With r²SCAN with HSE06 band edges, we obtain for Li on Mg's site in MgZnO2 in R-3m (remark: further charges may be stable) a transition level above valence band (0/-1) of 0.89 eV and a transition level below conduction band (0/-1) of 3.58 eV.

With r²SCAN+SOC, we obtain for TiNiSi-type TiPtGe (remark: The undoped crystal's own electrons and holes change the coefficient by 10 μV/K or more up to 10²⁰ per cm³ at 300 K, up to 10²¹ at 600 K and up to 10²¹ at 900 K, and the second set's often at heavier doping and lower temperature too. Those values hang on the overlap, and on giving electrons and holes the same relaxation time. HSE06 gives these bands no gap) a undoped Seebeck coefficient (c, 300 K) of 26 μV/K, a undoped Seebeck coefficient (c, 600 K) of 6 μV/K and a undoped Seebeck coefficient (c, 900 K) of -8 μV/K.

Calculations on Al1 Hf1 Zr6 in P4/mmm with r2SCAN meta-GGA yield a quadrupole coupling size (Al) of 2.96 MHz and a highest NQR line (Al) of 0.887 MHz.

Calculations on Ga1 Pd12 Sn3 in P4/mmm with r2SCAN meta-GGA yield a field gradient Vzz (Ga) of 0.19 ×10²¹ V/m², a field gradient's asymmetry (Ga) of 0.00, a quadrupole coupling size (Ga) of 0.797 MHz and a highest NQR line (Ga) of 0.399 MHz.